First-principles data

compound; space group; theory; α_e; polaron binding energy E_pol (electron) [meV]; polaron-renormalized electron effective mass [m0]; hole Fröhlich coupling constant; hole-polaron binding energy E_b [meV]; m* (hole polaron) [m0]
rhombohedral MoTeSe; No. 160; r²SCAN+rVV10 and r²SCAN; 0.061; 1.7; 0.61; 0.082; 2.3; 1.1